DFT results

Zr₃Fe₄Ge₄ in Immm was studied in r2SCAN, where its mean Bader basin volume (Zr) equals 14.5 Å³, its mean Bader basin volume (Fe) equals 13.2 Å³ and its mean Bader basin volume (Ge) equals 19.1 Å³. Y₃Fe₆Al₂ in Im-3m was studied in r2SCAN, where its mean Bader basin volume (Y) equals 16.7 Å³, its mean Bader basin volume (Fe) equals 17.2 Å³ and its mean Bader basin volume (Al) equals 15.4 Å³. Within r2SCAN, Y₂In₃ in Fdd2 is found to have a mean Bader basin volume (Y) of 18.6 Å³ and a mean Bader basin volume (In) of 31.2 Å³. Within r2SCAN, alpha-Zn₃(PO₄)₂ is found to have a mean Bader basin volume (Zn) of 11.0 Å³, a mean Bader basin volume (P) of 2.8 Å³ and a mean Bader basin volume (O) of 16.0 Å³. Within r2SCAN+rVV10, CoIn₂Se₄ in I-4 is found to have a mean Bader basin volume (Co) of 14.4 Å³, a mean Bader basin volume (In) of 20.8 Å³ and a mean Bader basin volume (Se) of 32.3 Å³. Within r2SCAN+rVV10, Cs₂PbYbCl₆ in Fm-3m is found to have a mean Bader basin volume (Cs) of 41.6 Å³, a mean Bader basin volume (Pb) of 23.1 Å³, a mean Bader basin volume (Yb) of 15.4 Å³ and a mean Bader basin volume (Cl) of 34.9 Å³. Within r2SCAN, Sc₃Au₄Zn₂In₂ in P-3m1 is found to have a mean Bader basin volume (Sc) of 11.6 Å³, a mean Bader basin volume (Au) of 27.4 Å³, a mean Bader basin volume (Zn) of 14.8 Å³ and a mean Bader basin volume (In) of 22.3 Å³. Within r2SCAN, LiMgPtSb in F-43m is found to have a mean Bader basin volume (Li) of 3.5 Å³, a mean Bader basin volume (Mg) of 6.1 Å³, a mean Bader basin volume (Pt) of 30.6 Å³ and a mean Bader basin volume (Sb) of 27.9 Å³. C₃H₅N in Pnma was studied in r2SCAN+rVV10, where its mean Bader basin volume (C) equals 9.5 Å³, its mean Bader basin volume (H) equals 6.4 Å³ and its mean Bader basin volume (N) equals 21.8 Å³. Na2Ca2Ta3O10 in I4/mmm was studied in r2SCAN, where its mean Bader basin volume (Na) equals 9.5 Å³, its mean Bader basin volume (Ca) equals 12.5 Å³, its mean Bader basin volume (Ta) equals 9.2 Å³ and its mean Bader basin volume (O) equals 15.0 Å³. PbV2(P2O7)2 in P-1 was studied in r2SCAN+U, where its mean Bader basin volume (Pb) equals 22.8 Å³, its mean Bader basin volume (V) equals 7.9 Å³, its mean Bader basin volume (P) equals 2.8 Å³ and its mean Bader basin volume (O) equals 15.1 Å³. AgAuO₂ in I4₁22 was studied in r2SCAN, where its mean Bader basin volume (Ag) equals 18.5 Å³, its mean Bader basin volume (Au) equals 18.9 Å³ and its mean Bader basin volume (O) equals 11.1 Å³. Within r2SCAN, YGa2 in Imma is found to have a mean Bader basin volume (Y) of 16.7 Å³ and a mean Bader basin volume (Ga) of 21.8 Å³. C₁₇H₁₉ClN₂O₃ in C2 was studied in r2SCAN+rVV10, where its mean Bader basin volume (C) equals 9.8 Å³, its mean Bader basin volume (H) equals 5.3 Å³, its mean Bader basin volume (O) equals 15.8 Å³, its mean Bader basin volume (N) equals 10.7 Å³ and its mean Bader basin volume (Cl) equals 36.0 Å³. Within r2SCAN, HoPtIn in P-62m is found to have a mean Bader basin volume (Ho) of 16.1 Å³, a mean Bader basin volume (Pt) of 27.0 Å³ and a mean Bader basin volume (In) of 20.8 Å³. Within r2SCAN, Nb2GaC MAX phase in P63/mmc is found to have a mean Bader basin volume (Nb) of 13.7 Å³, a mean Bader basin volume (Ga) of 19.3 Å³ and a mean Bader basin volume (C) of 11.1 Å³. Within r2SCAN, Ba₂SrWO₆ in P2₁/c is found to have a mean Bader basin volume (Ba) of 23.8 Å³, a mean Bader basin volume (Sr) of 15.5 Å³, a mean Bader basin volume (W) of 8.5 Å³ and a mean Bader basin volume (O) of 14.5 Å³. Within r2SCAN, Sc₂Zr₄Ti in R3m is found to have a mean Bader basin volume (Sc) of 15.6 Å³, a mean Bader basin volume (Zr) of 27.6 Å³ and a mean Bader basin volume (Ti) of 18.1 Å³. Zn₂In₂S₅ in R3m was studied in r2SCAN+rVV10, where its mean Bader basin volume (Zn) equals 13.4 Å³, its mean Bader basin volume (In) equals 16.8 Å³ and its mean Bader basin volume (S) equals 27.2 Å³. Within r2SCAN, SmScO3 in Pnma is found to have a mean Bader basin volume (Sm) of 15.2 Å³, a mean Bader basin volume (Sc) of 8.1 Å³ and a mean Bader basin volume (O) of 13.4 Å³. Na₃Ca₂EuBiSb₂ in Amm2 was studied in r2SCAN+rVV10, where its mean Bader basin volume (Na) equals 9.9 Å³, its mean Bader basin volume (Ca) equals 17.2 Å³, its mean Bader basin volume (Eu) equals 25.2 Å³, its mean Bader basin volume (Bi) equals 62.2 Å³ and its mean Bader basin volume (Sb) equals 56.8 Å³. LaZnGaAl₂ in I-4m2 was studied in r2SCAN, where its mean Bader basin volume (La) equals 23.6 Å³, its mean Bader basin volume (Zn) equals 21.6 Å³, its mean Bader basin volume (Ga) equals 25.3 Å³ and its mean Bader basin volume (Al) equals 15.8 Å³. Sc₂Cu₃Ga₅ in Cmc2₁ was studied in r2SCAN, where its mean Bader basin volume (Sc) equals 11.5 Å³, its mean Bader basin volume (Cu) equals 15.8 Å³ and its mean Bader basin volume (Ga) equals 17.1 Å³. Within r2SCAN+U+rVV10, NiHI₃ in P-1 is found to have a mean Bader basin volume (Ni) of 12.7 Å³, a mean Bader basin volume (H) of 6.2 Å³ and a mean Bader basin volume (I) of 40.7 Å³. Sr₃Au₄Zn₂In₂ in P-3m1 was studied in r2SCAN, where its mean Bader basin volume (Sr) equals 19.7 Å³, its mean Bader basin volume (Au) equals 33.5 Å³, its mean Bader basin volume (Zn) equals 21.3 Å³ and its mean Bader basin volume (In) equals 24.6 Å³. Ti₂NiPdSn₂ in Pm was studied in r2SCAN, where its mean Bader basin volume (Ti) equals 11.5 Å³, its mean Bader basin volume (Ni) equals 17.5 Å³, its mean Bader basin volume (Pd) equals 22.7 Å³ and its mean Bader basin volume (Sn) equals 23.6 Å³. Within r2SCAN, LiCe₂HO₃ in Immm is found to have a mean Bader basin volume (Li) of 2.6 Å³, a mean Bader basin volume (Ce) of 17.1 Å³, a mean Bader basin volume (O) of 13.0 Å³ and a mean Bader basin volume (H) of 7.5 Å³. CsVH₂Cl₈ in C2/m was studied in r2SCAN+rVV10, where its mean Bader basin volume (Cs) equals 37.1 Å³, its mean Bader basin volume (V) equals 7.7 Å³, its mean Bader basin volume (H) equals 3.4 Å³ and its mean Bader basin volume (Cl) equals 30.1 Å³. Dy₄Si₃S₁₂ in P2₁/c was studied in r2SCAN, where its mean Bader basin volume (Dy) equals 16.1 Å³, its mean Bader basin volume (Si) equals 5.3 Å³ and its mean Bader basin volume (S) equals 29.5 Å³. La₂AlSi in Pmc2₁ was studied in r2SCAN, where its mean Bader basin volume (Al) equals 24.0 Å³. Ca₃Bi₂O in Cmcm was studied in r2SCAN+rVV10, where its mean Bader basin volume (Ca) equals 14.8 Å³, its mean Bader basin volume (Bi) equals 47.9 Å³ and its mean Bader basin volume (O) equals 17.9 Å³. Within r2SCAN, DyFeSi in P4/nmm is found to have a mean Bader basin volume (Dy) of 18.1 Å³, a mean Bader basin volume (Fe) of 13.3 Å³ and a mean Bader basin volume (Si) of 22.6 Å³.